Calculated properties

According to PBEsol+DMFT, 1T-TiTe2 in P-3m1, No. 164 (-1% [11-20] uniaxial strain) has a Sommerfeld constant of 3.834 mJ/(mol K²).

According to PBEsol+DMFT, NbW3S8 in R-3m, No. 166 has a Sommerfeld constant of 7.03 mJ/(mol K²).